First-principles data

crystal  symmetry  method  result
CoNiB  Fmmm  PET-OMat-S (machine-learned potential)  volume of the unit cell (Z = 8) 207.5 Å³
TiNb<sub>2</sub>Zn<sub>6</sub>  P6/mmm  DFT-r2SCAN  volume of the unit cell (9 atoms) 136.2 Å³
AcBi<sub>2</sub>NiReO<sub>9</sub>  P2<sub>1</sub>  r2SCAN+U  volume of the unit cell 390.0 Å³; number of formula units Z 2; volume per atom 13.93 Å³
Ta<sub>2</sub>Li  P2<sub>1</sub>/m  DFT-PBEsol  volume of the unit cell (6 atoms) 104.3 Å³